Calculated properties

r2SCAN run on RuAgAs (P4/nmm) finished: ρλ figure of merit along the worst transport axis = 74.6 ×10⁻¹⁶ Ω m²
r2SCAN run on V5WSi2 (P-4m2) finished: ρλ figure of merit along the worst transport axis = 14.3 ×10⁻¹⁶ Ω m²
r2SCAN run on Ag6AuSb (P-1) finished: ρλ figure of merit along the worst transport axis = 22.5 ×10⁻¹⁶ Ω m²
r2SCAN run on Sc3Zn4Ga4 (Immm) finished: ρλ figure of merit along the worst transport axis = 22.0 ×10⁻¹⁶ Ω m²
r2SCAN run on PdCuSn2 (P-3m1) finished: ρλ figure of merit along the worst transport axis = 13.1 ×10⁻¹⁶ Ω m²
r2SCAN run on WMoRh4 (C2/m) finished: ρλ figure of merit along the worst transport axis = 12.2 ×10⁻¹⁶ Ω m²
r2SCAN run on VMnCAs (P-3m1) finished: ρλ figure of merit along the worst transport axis = 27.2 ×10⁻¹⁶ Ω m²
r2SCAN run on RuZn8 (I4/mmm) finished: ρλ figure of merit along the worst transport axis = 12.9 ×10⁻¹⁶ Ω m²
r2SCAN run on Sr2Au3Sn5 (Ibam) finished: ρλ figure of merit along the worst transport axis = 36.3 ×10⁻¹⁶ Ω m²
r2SCAN run on La2Ga3Al (Fmmm) finished: ρλ figure of merit along the worst transport axis = 26.6 ×10⁻¹⁶ Ω m²
r2SCAN run on Sr2AgGa3Sn4 (P-4m2) finished: ρλ figure of merit along the worst transport axis = 110 ×10⁻¹⁶ Ω m²
r2SCAN run on BaLa2Mg9 (R-3m) finished: ρλ figure of merit along the worst transport axis = 21.7 ×10⁻¹⁶ Ω m²
r2SCAN run on SrPdPtGa5 (Imm2) finished: ρλ figure of merit along the worst transport axis = 23.0 ×10⁻¹⁶ Ω m²
r2SCAN run on TaCo9Al2 (P4/mmm) finished: ρλ figure of merit along the worst transport axis = 25.6 ×10⁻¹⁶ Ω m², degree of spin polarization of the current = 45 %
r2SCAN run on Sc2IrAgC (P4/mmm) finished: ρλ figure of merit along the worst transport axis = 27.8 ×10⁻¹⁶ Ω m²
r2SCAN run on LaY2Al9 (R-3m) finished: ρλ figure of merit along the worst transport axis = 24.3 ×10⁻¹⁶ Ω m²
r2SCAN run on Sm3Mn4Sn4 (Immm) finished: ρλ figure of merit along the worst transport axis = 43.0 ×10⁻¹⁶ Ω m²
r2SCAN run on ScAu2Al (P63/mmc) finished: ρλ figure of merit along the worst transport axis = 18.8 ×10⁻¹⁶ Ω m²
r2SCAN run on YPd5P2 (Immm) finished: ρλ figure of merit along the worst transport axis = 20.5 ×10⁻¹⁶ Ω m²
r2SCAN run on CeHf3N4 (R-3m) finished: ρλ figure of merit along the worst transport axis = 13.1 ×10⁻¹⁶ Ω m²
r2SCAN run on V2Rh5Pt5 (C2/m) finished: ρλ figure of merit along the worst transport axis = 16.5 ×10⁻¹⁶ Ω m²
r2SCAN run on ScMg2Zn3 (P4/mmm) finished: ρλ figure of merit along the worst transport axis = 13.4 ×10⁻¹⁶ Ω m², degree of spin polarization of the current = -10 %
r2SCAN+rVV10 run on Gd2SbI2 (P-3m1) finished: ρλ figure of merit along the worst transport axis = 874 ×10⁻¹⁶ Ω m²
r2SCAN run on La3Mg3Ir2Pt (P-62m) finished: ρλ figure of merit along the worst transport axis = 43.9 ×10⁻¹⁶ Ω m²